First-principles data

r²SCAN predicts that SrPt₄In₆ (space group #121) has a volume-specific absorption cross-section σ_abs/V of a small sphere in H₂O (400–700 nm) of 9.3 μm²/μm³ and a volume-specific absorption cross-section σ_abs/V of a small sphere in H₂O (700–1350 nm) of 3.0 μm²/μm³. r²SCAN gives PdSb₂O₄ (space group #130) a volume-specific absorption cross-section σ_abs/V of a small sphere in H₂O (400–700 nm) of 4.1 μm²/μm³ and a volume-specific absorption cross-section σ_abs/V of a small sphere in H₂O (700–1350 nm) of 1.0 μm²/μm³. r²SCAN gives Ti4CoRh (space group P4/mmm) a volume-specific absorption cross-section σ_abs/V of a small sphere in H₂O (400–700 nm) of 12 μm²/μm³ and a volume-specific absorption cross-section σ_abs/V of a small sphere in H₂O (700–1350 nm) of 4.0 μm²/μm³. r²SCAN gives Sc₂Cu₄Ga₃ (space group #64) a volume-specific absorption cross-section σ_abs/V of a small sphere in H₂O (400–700 nm) of 22 μm²/μm³ and a volume-specific absorption cross-section σ_abs/V of a small sphere in H₂O (700–1350 nm) of 4.2 μm²/μm³.